Simulation summary

Zr3TaSn2 (space group P-3m1); PET-OMat-S (machine-learned potential); E_form: -0.3 eV atom⁻¹